[HSE] CsNaPH (P3m1): cell volume V = 110.8 Å³, number of atoms in the cell = 4
[GGA-PBEsol] Sc6BCSn2 (Fm-3m): volume of the conventional unit cell (40 atoms) = 750.2 Å³, volume per atom = 18.75 Å³